DFT results

Calculations on IrNi₂GaB (P4/mmm) with DFT (PBEsol) yield a B_0 of 218 GPa.
With DFT (r2SCAN), we obtain for Y₄In₃Al (P4/mmm) a spectral extent of optical hyperbolicity of 0.00 eV and an average interband ε₂ between 800 and 2500 nm of 30.
With DFT (r2SCAN), we obtain for CuPtWO₆ (Pc) a Cu phonon band center of 197 1/cm, a Pt phonon band center of 201 1/cm, a W phonon band center of 186 1/cm and an O phonon band center of 475 1/cm.
With DFT (r2SCAN), we obtain for La2Pt4AgZn3 (P-4m2) an E_f of -0.81 eV atom⁻¹.
Calculations on Ca₃Ni₂Pt₇ (R3̄m) with DFT (r2SCAN) yield a density of states at the Fermi energy of 0.47 per eV per atom.
With DFT (r2SCAN), we obtain for LuAg₄ (C2/m) an a of 9.468 angstrom, a cell parameter along the b axis of 4.151 angstrom and a c of 6.695 angstrom.
With DFT (r2SCAN), we obtain for Ga₂AlP₂As (I4/mmm) a mean atomic volume of 17.2 Å³/atom.
Calculations on Pr₂NCl₃ (Ibam) with DFT (r2SCAN) yield an effective electron mass in the a direction of 0.56 m₀, a m_e*[001] of 2.4 m₀ and an electron effective mass along [010] of 2.6 m₀.
Calculations on CdZn₄Te₄S (Imm2) with HSE06 with spin–orbit coupling yield a Seebeck tensor component S_aa at 900 K without doping of -273 uV/K, a b-axis Seebeck coefficient α_b (undoped, T = 900 K) of -974 uV/K and an intrinsic Seebeck coefficient along the c axis at 900 K of -679 uV/K.
With r²SCAN+U, we obtain for PuTa4O11 (P6322) a density of states at the Fermi energy of 0.27 per eV per atom.
With hybrid DFT (HSE06), we obtain for LaAgO (P4/nmm) a softest optical mode frequency at q = 0 (negative if unstable) of 43.69 1/cm.
Calculations on Ag₅Zn₆Ga (Immm) with DFT (r2SCAN) yield a silver 4d occupation number per atom of 9.8, an Ag 4d-band center vs. E_F (occupied states) of -5.53 eV, a zinc 3d occupation number per atom of 10, a Zn 3d-band center vs. E_F (occupied states) of -7.96 eV, a gallium 4s occupation number per atom of 1.6 and a Ga 4s-band center vs. E_F (occupied states) of -6.61 eV.
With r²SCAN+U, we obtain for FeOF (Pmc2₁) an energy above the convex hull of 4 meV atom⁻¹ and a ρ of 4.58 g/cc. As measured, FeOF (rutile, P42/mnm) has a density of 4.58 g/cm³ (X-ray density, X-ray cell).
Calculations on LaCu3Zn2 (Cmmm) with DFT (r2SCAN) yield an electric field gradient V_zz at La of 5.47 ×10²¹ V/m², a quadrupole asymmetry parameter for lanthanum of 0.24, an abs(C_Q) for La of 27.3 MHz, a highest-frequency La NQR line of 5.81 MHz, an electric field gradient V_zz at Zn of 2.92 ×10²¹ V/m² and a quadrupole asymmetry parameter for zinc of 0.74.
With r²SCAN+rVV10, we obtain for the (112̄0) facet of Cs₂Au (P6₃/mmc) a work function φ of 1.93 eV.
Calculations on Ba₃WO₅I₂ (Cmcm) with DFT (r2SCAN) yield a calculated direct gap E_g,dir with spin-orbit coupling included of 3.54 eV.
Calculations on Ti2Cr2AlC3 (P63/mmc) (double counting: fixed, bands: pbesol, kelvin: 600) with PBEsol+DMFT at 600 K with a fixed double counting, paramagnetic yield a DMFT gap in the paramagnetic phase of 0.0 eV, a DFT+DMFT mass enhancement factor of 1.90, a DMFT-calculated electronic heat capacity coefficient per f.u. of 21.7 mJ/(mol K²), a maximum single-axis long-lived local moment of the paramagnetic phase from DMFT of 0.90 μ_B and a maximum instantaneous local moment along a single axis (DMFT) of 2.13 μ_B.
Calculations on K₃Tb(PO₄)₂ (P2₁/m) with DFT (r2SCAN) (remark: 4f moments left out) yield a net spin moment of 0.00 μB/atom.
Calculations on Y₂RuZn₂ (I4/mmm) with BEEF-vdW (remark: doubtful) yield a N(E) within ~0.2 eV of E_F of 0.386 states/eV per atom.
Calculations on Y₃BiO₆ (R3̄) with DFT (r2SCAN) yield a VB1–VB2 splitting of 0.43 eV.
With DFT (r2SCAN), we obtain for Ta₅Ga₂Ge (I4/mcm) a mean atomic volume of 16.6 Å³/atom.
Calculations on α-ThC₂ with DFT (r2SCAN) yield an imaginary part of the dielectric constant due to interband transitions at 3 eV of 2.7 and an imaginary part of the dielectric constant due to interband transitions at 5 eV of 3.9.
Calculations on Ba3InSe4Br (I4/mcm) with r²SCAN+rVV10 yield a 298 K rms displacement ⟨u_c²⟩^(1/2) of bromine atoms of 0.224 angstrom and an rms displacement of Br perpendicular to c at 298 K of 0.106 angstrom.
With hybrid DFT (HSE06), we obtain for spinel CdAl₂O₄ a calculated energy gap of 4.50 eV.